First-principles data

With HSE06+D3, we obtain for orthorhombic WTe₂ a spin moment of W of 0.00 μB.